Simulation summary

formula & space group & theory & density of states at the Fermi level [per eV per atom] \\
\hline
monoclinic MgPtAl3 & P21/m & DFT (r2SCAN) & 0.37 \\
rhombohedral Ca3NiCu2Al6 & R-3m & DFT (r2SCAN) & 0.33 \\
Ca8RhSn2 & C2/m & DFT (r2SCAN) & 0.47 \\
tetragonal Hf2ZrBi & P4/mmm & DFT (r2SCAN) & 0.96 \\
rhombohedral La2MnIr3 & R-3m & DFT (r2SCAN) & 0.63 \\
MgZrAu2Zn2 & P-3m1 & DFT (r2SCAN) & 0.50 \\
orthorhombic Zr3Cu3Zn8 & Immm & DFT (r2SCAN) & 0.45 \\
hexagonal MnCuGa & P-62m & DFT (r2SCAN) & 0.37 \\
tetragonal Sc2Ni3RhSi4 & P-4m2 & DFT (r2SCAN) & 0.40 \\
trigonal Mg3PdAg2 & P-3m1 & DFT (r2SCAN) & 0.32 \\
cubic MgNiPdZn & F-43m & DFT (r2SCAN) & 0.45 \\
trigonal LaMgZn2Si2 & P-3m1 & DFT (r2SCAN) & 0.30 \\
monoclinic Ir2Ge5 & C2/c & DFT (r2SCAN) & 0.31 \\
orthorhombic Ca2HgSb & Amm2 & r2SCAN+rVV10 & 0.22 \\
orthorhombic LaGeBi & Cmcm & r2SCAN+rVV10 & 0.29 \\
Ti4GePN2 & P-6m2 & DFT (r2SCAN) & 0.37 \\
orthorhombic LaRhGa4 & Pmma & DFT (r2SCAN) & 0.26 \\
monoclinic La5SbTe5 & C2/m & r2SCAN+rVV10 & 0.37 \\
tetragonal La5PtAg4 & P4/mmm & DFT (r2SCAN) & 0.84 \\
Y2CoAl3 & R-3m & DFT (r2SCAN) & 0.53 \\
trigonal BiGaSbO6 & P-31c & DFT (r2SCAN) & 0.23 \\
nevskite (BiSe) & - & r2SCAN+rVV10 & 0.057 \\
Mg2Ag2Zn & C2/m & DFT (r2SCAN) & 0.27 \\
tetragonal Nb3Ge & P42/n & DFT (r2SCAN) & 0.60 \\
Mg6Ag5Zn & P2/m & DFT (r2SCAN) & 0.26 \\
rhombohedral NiAl & R-3 & DFT (r2SCAN) & 0.28 \\
tetragonal Pr9Sb5O5 & P4/n & r2SCAN+rVV10 & 0.25 \\
InAl2SnSe6 & C2/c & r2SCAN+rVV10 & 0.22 \\
hexagonal DyCuSi & P63/mmc & DFT (r2SCAN) & 0.37 \\
tetragonal YCo2Ge2 & I4/mmm & DFT (r2SCAN) & 0.48 \\
BaMgTl & P4/nmm & DFT (r2SCAN) & 0.65 \\
CsCl-type LiAg & Pm-3m & DFT (r2SCAN) & 0.28 \\